Simulation summary

formula & symmetry & functional & gravimetric heat capacity at constant volume (298 K) [kJ/(kg K)] \\
\hline
RhRuF6 & R-3 & r²SCAN & 0.503 \\
cobalt pyroarsenate & Cm, No. 8 & r2SCAN+U & 0.533 \\